Y₂ScMgC [P4/mmm] by DFT (r2SCAN) => interband ε2 at 0.5 eV 22, interband ε2 at 0.75 eV 20, interband ε2 at 1 eV 17, interband ε2 at 1.25 eV 19, interband ε2 at 1.5 eV 14, interband ε2 at 2 eV 15
Cu₆MgAl [P-6m2], with the lattice vectors of Cu₆ZnAl by DFT-PBEsol => intrinsic resistivity at 300 K 4.4 μΩ cm
SrNi(SO₄)₂ [R-3] by r2SCAN+U => onset of opposite-spin states below the top of the valence band 0.27 eV, opposite-spin CBM relative to the overall CBM 1.87 eV
CaNi₄SbAs₂ [P4/mmm] by DFT (r2SCAN) => unscreened Drude plasma energy 4.46 eV, lowest of the three principal unscreened plasma energies 3.59 eV, lowest plasmon excitation energy 16.54 eV, Q_LSP (−ε′/ε″) at 633 nm 0.12, solar-weighted absorptance of an optically thick sample 45 %, fraction of daylight transmitted by a 10-nm-thick film 38 %
Sc2Ir3Ga [P63/mmc] by DFT (r2SCAN) => nearest-neighbour Ir–Ga distance 2.52 Å, nearest-neighbour Sc–Ir distance 2.85 Å
NbTi₃O₈ [Pmm2], V_Ti (q = 0) defect (site 2 of 3), 24-atom host supercell by DFT-PBEsol (remark: doubtful: a missing or small moment may come from starting with too little spin, or none) => electronic density of states near the Fermi level (within about 0.4 eV) 0.698 states/eV per atom
Ga₂O₃ [Pbcn], C_O defect, Wyckoff 8d, x = 0.15, y = 0.39, z = 0.4, optimal growth conditions for forming this defect by r2SCAN with HSE06 band edges (remark: further charges may be stable) => E_form at the VBM (q = -2) 11.68 eV
Rb₃Sr₂BiO₆ [C2/m] by DFT (r2SCAN) => nearest-neighbour Bi–O distance 2.17 Å, nearest-neighbour Sr–O distance 2.54 Å, nearest-neighbour Rb–O distance 2.84 Å
Y₂Ru₂Si [C2/c] by DFT (r2SCAN) => interband ε2 at 0.5 eV 43, interband ε2 at 0.75 eV 46, interband ε2 at 1 eV 39, interband ε2 at 1.25 eV 30, interband ε2 at 1.5 eV 25, interband ε2 at 2 eV 21
Bi2S3 [C2/m] by r2SCAN and r2SCAN+rVV10 => high-frequency relative permittivity 12.0, ionic part of the relative permittivity 47.3, refractive index 3.46, birefringence Δn 0.317, sub-bandgap reflectance 0.305, electronic dipole polarizability 24.4 Å³ per formula unit; vs observed: Bi2S3 (orthorhombic, Pnma): electronic permittivity 10.9
Sr₃Sc₂O₅Se [P4/mmm] by DFT (r2SCAN) => calculated minimum vertical gap between the valence and conduction bands 3.70 eV
Na₂Ag₂CdCl₆ [C2/m] by DFT (r2SCAN) => electron effective mass 0.41 m0
BaSrMg [Imma] by vdW-DF2 => electronic density of states near the Fermi level (within about 0.2 eV) 1.252 states/eV per atom
K₃HoSi₂O₇ [P6₃/mcm], at a temperature of 300 K by DFT (r2SCAN) => phonon thermal conductivity in the a direction inside one 100 nm grain 1.2 W/m-K, intragranular κ_lat along the b axis (grain size 100 nm) 1.2 W/m-K, lattice thermal conductivity along the c axis within a single 100 nm grain 1.4 W/m-K
SiI₄ [I-42m] by N12-SX => calculated E_gap 3.46 eV
C₂₀H₂₅NO₄ [P1] by r2SCAN+rVV10 => conduction-band effective mass at 2° to the b direction 2.2 m0, electron effective mass along a 11 m0